Simulation summary

| formula | symmetry | functional | result |
|---|---|---|---|
| monoclinic PbN3I | P2_1/m, monoclinic | HSE06 hybrid DFT | unit cell volume (Z = 2) 216.4 Å³ |
| monoclinic Li3Lu3SeS5 | Cm, monoclinic | DFT (PBEsol) | conventional cell volume (24 atoms) 459.4 Å³ |
| cubic CsSnCl3 | - | r²SCAN+rVV10 | unit cell volume (Z = 1) 168.3 Å³; volume per atom 33.66 Å³ |
| cryolite-type Na3ScF6 | - | DFT (PBEsol) | volume of the unit cell 262.2 Å³; number of formula units Z 2 |
| ThCr2Si2-type BaRu2As2 | I4/mmm, tetragonal | r2SCAN meta-GGA | volume of the conventional unit cell 215.0 Å³; number of formula units Z 2 |
| rhombohedral SrPbHg6Ti8O24 | R-3, rhombohedral | r2SCAN meta-GGA | cell volume V (hexagonal axes, 120 atoms) 1400 Å³ |
| monoclinic In2GaAs3 | Cc, monoclinic | PBEsol+D3(BJ) | cell volume (24 atoms) 619.8 Å³; volume per atom 25.83 Å³ |
| orthorhombic Zr3Ti3NiAl2 | Amm2, orthorhombic | SevenNet-0 (machine-learned potential) | cell volume (Z = 2) 331.8 Å³ |
| rhombohedral CdGa2I6 | R3, rhombohedral | r²SCAN+rVV10 | unit-cell volume (hexagonal axes, 27 atoms) 1017 Å³ |
| monoclinic TaAs2 | C2/m, monoclinic | PET-OMAD-S (machine-learned potential) | unit cell volume 212.5 Å³; number of formula units Z 4; volume per atom 17.71 Å³ |
| cubic MgCu4In | F-43m, cubic | HSE06 hybrid DFT | volume of the conventional unit cell 353.2 Å³; number of atoms in the cell 24; volume per atom 14.72 Å³ |
| CsEr6CI12 | R-3 | HSE06 hybrid DFT | volume of the conventional unit cell (hexagonal axes, 60 atoms) 2246 Å³ |
| double perovskite Cs2AgInF6 | Fm-3m | DFT-LDA | cell volume V 685.5 Å³; number of atoms in the cell 40 |
| LuSc6AlN8 | Pmm2 | DFT (PBE) | unit cell volume 183.0 Å³; number of atoms in the cell 16; volume per atom 11.44 Å³ |
| Hf2Zr2Co2In5 | Pbam | r2SCAN meta-GGA | conventional cell volume (22 atoms) 437.4 Å³ |
| L21 MnCo2Sn | - | MACE-MPA-0 (machine-learned potential) | unit cell volume (Z = 4) 215.0 Å³ |
| trigonal Nb3S5Se | P3m1, trigonal | rev-vdW-DF2 | unit-cell volume 176.5 Å³; number of formula units Z 1 |
| Ga2AlAs3 | P3m1 | CHGNet 0.3.0 (machine-learned potential) | volume of the conventional unit cell (Z = 1) 142.2 Å³ |
| tetragonal MgRhZn | I4/mmm, tetragonal | DFT (PBEsol) | unit cell volume 189.8 Å³; number of formula units Z 4 |
| orthorhombic ordered Sc0.25In0.25Al0.5N | Ama2, orthorhombic | DFT (PBE) | unit cell volume (32 atoms) 410.4 Å³ |
| HfTi3N4 | P-6m2 | DFT-LDA | cell volume (8 atoms) 77.19 Å³ |
| Li4CeCu3F12 | Im-3 | r²SCAN+U | conventional cell volume (40 atoms) 407.2 Å³ |
| Fe3Co4 | R-3 | r2SCAN meta-GGA | volume of the conventional unit cell (hexagonal axes, 42 atoms) 476.7 Å³; volume per atom 11.35 Å³ |
| 1T-SnSe2 | P-3m1, trigonal | MACE-MPA-0+D3(BJ) (machine-learned potential) | volume of the conventional unit cell 77.30 Å³; number of formula units Z 1 |